According to r2SCAN+U, monoclinic V4Pb3O3F19 in Cc has a mean atoms-in-molecules (AIM) charge on Pb of 1.70 e, a mean atoms-in-molecules (AIM) charge on V of 2.45 e, a mean atoms-in-molecules (AIM) charge on O of -0.60 e and a mean atoms-in-molecules (AIM) charge on F of -0.69 e.
According to r²SCAN, triclinic Nb2W in P-1 has a lowest zone-centre optic mode frequency (negative when imaginary) of 113.6 cm⁻¹.
According to r2SCAN+U, hexagonal VGaO3 in P63/mmc has an E above hull of 63 meV atom⁻¹ and a ρ of 5.40 g/cm3.
According to r2SCAN+rVV10 with HSE06 band edges, F on Te's site in MgCd2Te3 in Cc (site 4a at 0.38 0.42 0.13, in the growth that favours it most) has a formation energy with the Fermi level at midgap of 1.64 eV.